Simulation summary

crystal, space group, system, method, remark, number of singly occupied orbitals in the -1 charge state
BeZnGe2As4, I-42m, Be vacancy, r²SCAN with HSE06 band edges, further charges may be stable, 1